Computed values

V4MoSe10 (space group No. 160) was studied in r2SCAN+rVV10, where its 3d orbital population per V atom (occupied states) equals 3.8, its occupied V 3d band center relative to the valence band maximum equals -2.39 eV, its 4d orbital population per Mo atom (occupied states) equals 5.2, its occupied Mo 4d band center relative to the valence band maximum equals -2.85 eV, its 4p orbital population per Se atom (occupied states) equals 4.3 and its occupied Se 4p band center relative to the valence band maximum equals -3.27 eV.
Within r2SCAN+rVV10 with HSE06 band edges, the beryllium self-interstitial in CdBeTe2 (space group No. 122) (in the growth that favours it most) (remark: further charges may be stable) is found to have a formation energy at the VBM for charge state +2 of 0.45 eV, a formation energy at the VBM for charge state +1 of 1.91 eV, a formation energy at the VBM for charge state 0 of 3.36 eV, a formation energy at the VBM for charge state -1 of 5.53 eV, a formation energy at the VBM for charge state -2 of 8.00 eV and a formation energy at the VBM for charge state -3 of 10.73 eV.
Within DFT-r2SCAN, Na3Sb3O6(AsO4)2 (space group No. 14) is found to have a ΔE_hull of 0.0 meV atom⁻¹, a cohesive energy Ec of 4.21 eV atom⁻¹, a density of 4.76 g/cm3 and a formation energy with SOC of -1.646 eV atom⁻¹.
Phosphorus on the sulfur site in 10H-ZnS (space group No. 186) (site 2b at 1/3 2/3 0.88, in the growth that favours it most) was studied in r2SCAN with HSE06 band edges, where its formation energy at the VBM for charge state +1 equals 0.99 eV, its formation energy at the VBM for charge state 0 equals 1.19 eV and its formation energy at the VBM for charge state -1 equals 2.33 eV.
AlSbF6 (space group No. 12) was studied in DFT-r2SCAN, where its heat of formation equals -3.1 eV atom⁻¹.
Sc2V2O7 (space group Fd-3m) was studied in r2SCAN+U, where its 3d orbital population per Sc atom (occupied states) equals 1.1, its occupied Sc 3d band center relative to the valence band maximum equals -4.11 eV, its 3d orbital population per V atom (occupied states) equals 2.9, its occupied V 3d band center relative to the valence band maximum equals -3.58 eV, its 2p orbital population per O atom (occupied states) equals 4.9 and its occupied O 2p band center relative to the valence band maximum equals -3.72 eV.
LaIr2Al3 (space group C2/m) was studied in DFT-r2SCAN, where its resistivity–mean free path product along the worst axis equals 45.6 ×10⁻¹⁶ Ω m².
Within DFT-PBEsol, GeSe (space group P63/mmc) (+2.4% biaxial strain in the (10-10) plane, other dimensions held) is found to have a density of states within about 0.2 eV of the Fermi energy of 0.232 states/eV per atom, an average Fermi velocity of 4.730 10⁵ m/s, a strain energy Es of 10.49 meV atom⁻¹ and a direction-averaged in-plane stress σip (positive for tension) of 3.339 GPa.
Within DFT-r2SCAN, Ba3SbO6 (space group No. 14) is found to have an orbital-resolved DOS at EF for Ba 5d (eV⁻¹ per Ba atom) of 0.037, an orbital-resolved DOS at EF for Sb 5s (eV⁻¹ per Sb atom) of 0.00, an orbital-resolved DOS at EF for Sb 5p (eV⁻¹ per Sb atom) of 0.002 and an orbital-resolved DOS at EF for O 2p (eV⁻¹ per O atom) of 0.53.
Within DFT-HSE06, UCu2Si2 (space group No. 139) (remark: doubtful: it includes the strain energy of another functional's geometry) is found to have a heat of formation of -0.5 eV atom⁻¹.
Cu2SiO4 (space group I41/amd) was studied in r2SCAN+U, where its density equals 5.07 g/cm3 and its formation energy with respect to competing phases equals 52 meV atom⁻¹.
Within DFT-r2SCAN, LaAu2Al2 (space group No. 129) is found to have an orbital-resolved DOS at EF for La 5d (eV⁻¹ per La atom) of 1.07, an orbital-resolved DOS at EF for La 4f (eV⁻¹ per La atom) of 0.095, an orbital-resolved DOS at EF for Au 5d (eV⁻¹ per Au atom) of 0.11 and an orbital-resolved DOS at EF for Al 3p (eV⁻¹ per Al atom) of 0.48.